Simulation summary

Ba2HfS2Se2 (space group I4/mmm) | r²SCAN (remark: without LO-TO splitting) | highest zone-center phonon: 343 cm⁻¹
Al<sub>2</sub>Te<sub>5</sub> (space group Cmc2<sub>1</sub>, No. 36), +2% equibiaxial strain in (001) | r2SCAN+D3(BJ) (remark: without LO-TO splitting) | highest zone-center phonon: 382 cm⁻¹